Calculated properties

When Ba3As2S8 [P-3m1] is calculated with mBJ, the average electron effective mass is 0.47 m_0.
We ran HSE12 on LiAgC2 [P-6m2] and found that its average electron effective mass is 0.35 m_0.
We ran r²SCAN+rVV10 on C₁₀H₁₂F₆NO₂P [#2] and found that its average electron effective mass is 5.00 m_0.
When CdSrAsF [#129] is calculated with r²SCAN, the average electron effective mass is 0.23 m_0.
We ran HSE06 + SOC on Cs₂KRhC₆N₆ [#14] and found that its average electron effective mass is 21.00 m_0.
When orthorhombic lutetium tungstate is calculated with r²SCAN, the average electron effective mass is 1.80 m_0.
When KUB₂O₆ [#148] is calculated with r²SCAN+U, the average electron effective mass is 1.70 m_0.
We ran HSEsol on MnLiCsTe₂ [#119] (remark: not the ground state) and found that its average electron effective mass is 0.65 m_0.